Compound & Symmetry & Case & Functional & Remark & Result \\
\hline
Sc₃CoGa₅ & P-62m, no. 189 & dilute Cr solute & r2SCAN meta-GGA & it replaces Co; with a chemical potential of -0.62 eV for the replaced atom & heat of solution with respect to the pure elemental solute 0.34 eV \\
Ti₂AlN MAX phase & - & dilute La solute & r2SCAN meta-GGA & it replaces Al; with a chemical potential of -0.78 eV for the replaced atom & heat of solution with respect to the pure elemental solute 2.21 eV \\
ε-Cu3Sn & Pmmn & dilute Mo solute & r2SCAN meta-GGA & it replaces Cu; with a chemical potential of 0.0 eV for the replaced atom & heat of solution with respect to the pure elemental solute 1.53 eV \\
MnFeGe & P-3m1 & dilute Sb solute & r2SCAN meta-GGA & it replaces Ge; with a chemical potential of -0.2 eV for the replaced atom & heat of solution with respect to the pure elemental solute 0.59 eV \\
MoCoB & Pnma, no. 62 & dilute Si solute & r2SCAN meta-GGA & it replaces B; with a chemical potential of -1.15 eV for the replaced atom & heat of solution with respect to the pure elemental solute -0.59 eV \\
rhombohedral Bi & R-3m, no. 166 & dilute Ga solute & r2SCAN+rVV10 & it replaces Bi & heat of solution with respect to the pure elemental solute 0.65 eV; solution energy E_sol at solute saturation 0.65 eV; volume difference relative to the pure host -15.8 Å³ per solute atom \\
orthorhombic SrRuO₃ & - & dilute Mn solute & r2SCAN meta-GGA & it replaces Ru; with a chemical potential of -1.27 eV for the replaced atom & heat of solution with respect to the pure elemental solute -3.95 eV \\
YNi₂Si & Pnma, no. 62 & dilute As solute & r2SCAN meta-GGA & it replaces Si; with a chemical potential of -1.57 eV for the replaced atom & heat of solution with respect to the pure elemental solute -1.57 eV \\
CaLaCo₄B₄ & P4/mmm, no. 123 & dilute Si solute & r2SCAN meta-GGA & it replaces B; with a chemical potential of -0.79 eV for the replaced atom & heat of solution with respect to the pure elemental solute -0.89 eV \\
Sc₅Ge₃ & P6₃/mcm, no. 193 & dilute Sb solute & r2SCAN meta-GGA & it replaces Ge; with a chemical potential of -2.45 eV for the replaced atom & heat of solution with respect to the pure elemental solute -2.50 eV \\
theta-CuAl₂ & I4/mcm, no. 140 & dilute Ga solute & r2SCAN meta-GGA & it replaces Al; with a chemical potential of 0.0 eV for the replaced atom & heat of solution with respect to the pure elemental solute 0.24 eV \\
MnB₄ & Pnnm, no. 58 & dilute Y on the Mn site & r2SCAN meta-GGA & with a chemical potential of -1.18 eV for the replaced atom & heat of solution with respect to the pure elemental solute 6.78 eV \\
Ti3SiC2 & P63/mmc & dilute Cu solute & r2SCAN meta-GGA & it replaces Si; with a chemical potential of -0.65 eV for the replaced atom & heat of solution with respect to the pure elemental solute 0.45 eV \\
TiW & Fd-3m, no. 227 & dilute Ba solute & r2SCAN meta-GGA & it replaces W; with a chemical potential of -0.11 eV for the replaced atom & heat of solution with respect to the pure elemental solute 4.87 eV \\
anti-ThCr2Si2-type Gd₂BiO₂ & - & dilute Si solute & r2SCAN meta-GGA & it replaces Bi; with a chemical potential of -1.4 eV for the replaced atom & heat of solution with respect to the pure elemental solute 0.28 eV \\
Cr₃PdN & P-4m2, no. 115 & dilute Bi solute & r2SCAN meta-GGA & it replaces Pd; with a chemical potential of -0.3 eV for the replaced atom & heat of solution with respect to the pure elemental solute 0.78 eV \\
D03 Ta₃W & Fm-3m, no. 225 & dilute Al solute & r2SCAN meta-GGA & it replaces Ta; with a chemical potential of -0.01 eV for the replaced atom & heat of solution with respect to the pure elemental solute -0.52 eV \\
Co2B & I4/mcm & dilute Ru solute & r2SCAN meta-GGA & it replaces Co; with a chemical potential of 0.0 eV for the replaced atom & heat of solution with respect to the pure elemental solute 0.51 eV \\
Pd₄S & P-42₁c, no. 114 & dilute La on the Pd site & r2SCAN meta-GGA & with a chemical potential of -0.01 eV for the replaced atom & heat of solution with respect to the pure elemental solute -2.65 eV \\
L10 MnIr & P4/mmm, no. 123 & dilute Ga solute & r2SCAN meta-GGA & it replaces Ir; with a chemical potential of -0.66 eV for the replaced atom & heat of solution with respect to the pure elemental solute -0.85 eV \\
Zr4CuP & P4/mcc & dilute Ba solute & r2SCAN meta-GGA & it replaces Cu; with a chemical potential of -0.27 eV for the replaced atom & heat of solution with respect to the pure elemental solute 2.61 eV \\
Sc₅Ge₄ & Pnma, no. 62 & dilute Ca solute & r2SCAN meta-GGA & it replaces Sc; with a chemical potential of -1.18 eV for the replaced atom & heat of solution with respect to the pure elemental solute -0.64 eV \\
body-centered tetragonal In & - & dilute Hf solute & r2SCAN meta-GGA & it replaces In & heat of solution with respect to the pure elemental solute 0.08 eV; solution energy E_sol at solute saturation 0.96 eV; volume difference relative to the pure host -17.1 Å³ per solute atom \\
Ta5B6 & Cmmm & dilute Cu solute & r2SCAN meta-GGA & it replaces B; with a chemical potential of -0.49 eV for the replaced atom & heat of solution with respect to the pure elemental solute 1.47 eV \\
V₃CP & Cmcm, no. 63 & dilute O on the C site & r2SCAN meta-GGA & with a chemical potential of -1.08 eV for the replaced atom & heat of solution with respect to the pure elemental solute -3.45 eV \\
NbP & I41md & dilute Pd solute & r2SCAN meta-GGA & it replaces Nb; with a chemical potential of -2.11 eV for the replaced atom & heat of solution with respect to the pure elemental solute 0.96 eV \\
rock-salt ZrN & Fm-3m, no. 225 & dilute Hf on the Zr site & r2SCAN meta-GGA & with a chemical potential of -2.72 eV for the replaced atom & heat of solution with respect to the pure elemental solute -2.66 eV \\
W & Pm-3n, no. 223 & dilute Al solute & r2SCAN meta-GGA & it replaces W & heat of solution with respect to the pure elemental solute 0.05 eV; volume difference relative to the pure host -2.6 Å³ per solute atom; strongest impurity–vacancy binding energy (vacancy on a neighbouring site) 0.14 eV \\
D019 WCo₃ & P6₃/mmc, no. 194 & dilute Fe solute & r2SCAN meta-GGA & it replaces Co; with a chemical potential of 0.0 eV for the replaced atom & heat of solution with respect to the pure elemental solute 0.36 eV \\
Nb2AlC MAX phase & P63/mmc & dilute N solute on C's site & r2SCAN meta-GGA & with a chemical potential of -1.0 eV for the replaced atom & heat of solution with respect to the pure elemental solute -1.87 eV \\
B20-type MnGe & - & dilute Sb solute & r2SCAN meta-GGA & it replaces Ge; with a chemical potential of 0.0 eV for the replaced atom & heat of solution with respect to the pure elemental solute 0.63 eV \\
Nb₄AlC₃ MAX phase & - & dilute O on the C site & r2SCAN meta-GGA & with a chemical potential of -1.01 eV for the replaced atom & heat of solution with respect to the pure elemental solute -3.46 eV \\